First-principles data

MoB3 (space group R-3m, rhombohedral), aluminum substituting for boron, on 1 of 24 sublattice sites / HSE06 / ΔE_sub: 3.4 eV
Cu2GaAlTe4 (001) surface (space group I-42m, tetragonal), outermost layer half a layer of Cu, subsurface 2 Te, from the bulk band edges / HSE06 / valence band maximum below the vacuum level: 4.9 eV
Na4GaVO4 (space group R-3m, rhombohedral) / r²SCAN+U / max. atomic moment: 1.77 μ_B / magnetization: 0.02 T / absolute spin polarisation at the Fermi level: 26 % / ferromagnetic stabilization energy relative to the lowest competing magnetic order: -37 meV per magnetic atom
Sc4Ga3Ge (space group Pmm2) / r2SCAN / cell volume per atom: 20 A^3/atom
Co3Ga (space group Pm-3m), +2% biaxial strain in the (001) plane, other dimensions held / PBEsol / net magnetization: 1.0 Bohr magnetons per atom
LiGdSi2N4 (space group Pca21, orthorhombic) / r²SCAN+U ΔSCF, scaled to measurement / estimated energy of the first Ce³⁺ 4f–5d absorption band: 2.39 eV
Rh6Ir2Zn (space group C2/m) / r2SCAN / unscreened Drude plasma frequency ħω_p: 3.92 eV / lowest unscreened intraband plasma energy over electric-field directions: 3.72 eV / LSPR quality factor −ε′/ε″ (λ = 633 nm): 0.88 / solar absorptance at zero transmittance: 21 % / visible light transmittance of a 10 nm film: 11 % / width of the photon-energy range with hyperbolic dispersion: 0.00 eV
Sr2Sn2Bi (space group P4/mbm) / r²SCAN+rVV10 / absorption cross section per unit volume of a small sphere in water from 400 to 700 nm: 15 μm²/μm³ / absorption cross section per unit volume of a small sphere in water from 700 to 1350 nm: 7.3 μm²/μm³